Within MS-PBEl, Fe$_{2}$Ru$_{3}$CoAl$_{6}$ [Amm2] (remark: doubtful: it includes the strain energy of another functional's geometry) is found to have a ΔH$_{mix}$ relative to Fe$_{5}$CoAl$_{6}$ (Cmmm) and Ru$_{5}$CoAl$_{6}$ (Cmmm) of -22.92 meV per atom.